Q: What does r²SCAN+rVV10 give for IrSbP (Pc)?
A: The unit cell volume is 221.6 Å³ and the number of formula units Z is 4.

Q: What does PET-OMat-S+D3(BJ) (machine-learned potential) give for Ag2HgGeS3Te (Cm)?
A: The unit cell volume (16 atoms) is 390.2 Å³.

Task: estimate the rev-vdW-DF2 result for MgSnO2 (P4mm).
Answer: unit cell volume (Z = 1) 71.83 Å³

Q: What does PET-OMat-S (machine-learned potential) give for Rh3Si2 (P-3m1)?
A: The unit cell volume (Z = 1) is 70.54 Å³.

Task: estimate the PET-OMat-S (machine-learned potential) result for AgCd2InSe4 (Fmm2).
Answer: unit cell volume (32 atoms) 942.5 Å³

Q: What does r2SCAN meta-GGA give for Mg3Nb2O8 (R-3m)?
A: The unit cell volume (hexagonal axes) is 466.1 Å³ and the number of atoms in the cell is 39.

Q: What does r²SCAN+D3(BJ) give for Al3GaPAsSb2 (Amm2)?
A: The unit cell volume is 398.8 Å³, the number of formula units Z is 2 and the volume per atom is 24.92 Å³.

Q: What does r2SCAN meta-GGA give for GdB6 (Pm-3m)?
A: The unit cell volume (7 atoms) is 68.95 Å³ and the volume per atom is 9.850 Å³.

Q: What does PET-MAD-S 1.6 (machine-learned potential) give for RuZn7 (Fm-3m)?
A: The unit cell volume is 441.2 Å³ and the number of formula units Z is 4.

Task: estimate the vdW-DF3-opt2 result for MnP-type WP (Pnma).
Answer: unit cell volume 116.7 Å³ and number of formula units Z 4

Task: estimate the r2SCAN meta-GGA result for ZrNb5C6 (C2/m).
Answer: unit cell volume (Z = 2) 276.2 Å³

Task: estimate the r2SCAN meta-GGA result for ZnAl2SnAs4 (I-4).
Answer: unit cell volume (16 atoms) 384.3 Å³ and volume per atom 24.02 Å³

Task: estimate the MACE-MPA-0 (machine-learned potential) result for BaIn4 (I4/mmm).
Answer: unit cell volume 310.6 Å³ and number of formula units Z 2

Q: What does r2SCAN meta-GGA give for TiF2 (Pnma)?
A: The unit cell volume is 167.3 Å³ and the number of atoms in the cell is 12.

Q: What does r2SCAN meta-GGA give for Ba2Co3S5 (Cmmm) (remark: not the ground state)?
A: The unit cell volume (20 atoms) is 481.2 Å³.

Task: estimate the DFT-LDA result for MgZn2Se3 (P3m1).
Answer: unit cell volume 275.2 Å³ and number of atoms in the cell 12